DFT (PBEsol) gives Ta2GaC (space group R-3m) a lowest optical phonon at the zone centre (negative if imaginary) of 111.2 cm⁻¹, a resistivity from phonons at 300 K (in the basal plane) of 23.26 μΩ cm, a resistivity from phonons at 300 K (along c) of 26.65 μΩ cm, an electron-phonon coupling constant λ of 0.599 and an electrons' mean free path at 300 K of 5.150 nm. DFT (PBEsol) predicts that Be2ZnHgSe4 (space group I-4) has a lowest optical phonon at the zone centre (negative if imaginary) of 54.21 cm⁻¹, a mean electronic relative permittivity of 7.815, a long-wavelength refractive index (mean over directions) of 2.796 and a birefringence (extraordinary less ordinary index) of -0.134. r2SCAN meta-GGA predicts that Ga2In2Sc4SrBa (space group Amm2, orthorhombic) has a lowest optical phonon at the zone centre (negative if imaginary) of 61.20 cm⁻¹. PET-OMAD-S (machine-learned potential) gives SrZn2In (space group F-43m) a lowest optical phonon at the zone centre (negative if imaginary) of 77.86 cm⁻¹. PET-OMat-S (machine-learned potential) predicts that Cd4RbP2As (space group P4/mmm, tetragonal) has a lowest optical phonon at the zone centre (negative if imaginary) of 29.06 cm⁻¹. r2SCAN+D3(BJ)-ATM gives ScInRb2S4 (space group P2/m, monoclinic) (on the lattice of Rb2YScS4) a lowest optical phonon at the zone centre (negative if imaginary) of 61.30 cm⁻¹, a mean electronic relative permittivity of 5.159 and a long-wavelength refractive index (mean over directions) of 2.271. DFT-LDA gives Cu2RhSc (space group P4/mmm, tetragonal) a lowest optical phonon at the zone centre (negative if imaginary) of 164.7 cm⁻¹. r2SCAN meta-GGA predicts that MgSF (space group C2/m, monoclinic) has a lowest optical phonon at the zone centre (negative if imaginary) of 111.9 cm⁻¹. PBEsol+D3 gives SiCl3 (space group R-3, rhombohedral) a lowest optical phonon at the zone centre (negative if imaginary) of 39.75 cm⁻¹. r2SCAN+D3(BJ) predicts that Y2Cl2I3Br (space group P1, triclinic) has a lowest optical phonon at the zone centre (negative if imaginary) of 36.05 cm⁻¹. r2SCAN meta-GGA gives Ca5NbO6 (space group C2/m) (-1.2% uniaxial strain along [100]) a lowest optical phonon at the zone centre (negative if imaginary) of 126.9 cm⁻¹. r2SCAN meta-GGA predicts that PdCoGe4 (space group R-3m, rhombohedral) has a lowest optical phonon at the zone centre (negative if imaginary) of 57.51 cm⁻¹.